According to hybrid DFT (HSE06), ordered ZnTe$_{0.8}$S$_{0.2}$ [P3m1] has a valence-band N$_{v}$*K* at the HSE06 level of 1.3, a m$_{h}$* in the lightest direction (HSE06) of 0.23 m_e, a minimum vertical separation between the two highest valence bands near the VBM (HSE06) of 0.09 eV, an assured hole Fermi surface complexity factor (HSE06) of 1.3 and an assured hole density-of-states effective mass (HSE06) of 0.41 m_e.